Computed values

trigonal RbPtO6I [P312, trigonal] by HSE06 => unit-cell volume 148.9 Å³, number of formula units Z 1, volume per atom 16.55 Å³